First-principles data

In2Ga6AsPSb6 [Imm2, #44] / r2SCAN / cell volume: 908.1 Å³ / number of formula units Z: 2 / volume per atom: 28.38 Å³
Gd2Pd2O7 pyrochlore / r2SCAN / cell volume V: 1072 Å³ / number of formula units Z: 8
Ga2AlSb3 [Cc, #9] / PBEsol / cell volume V (24 atoms): 689.3 Å³
wurtzite zinc monosulfide [P63mc, #186] / LDA / volume of the unit cell (4 atoms): 74.33 Å³
NiCu8 [I4/mmm] / r2SCAN+rVV10 / conventional cell volume: 200.8 Å³ / number of formula units Z: 2
Ba2GaSnAs [P21/m] / r2SCAN+rVV10 / volume of the conventional unit cell (Z = 2): 353.9 Å³
Cd2Zn2Se3Te [Pmm2, #25] / Stillinger-Weber (force field) / cell volume: 212.5 Å³ / number of atoms in the cell: 8 / volume per atom: 26.56 Å³
CsK2Pd2H3 [I4/mmm] / r2SCAN / unit cell volume (16 atoms): 358.2 Å³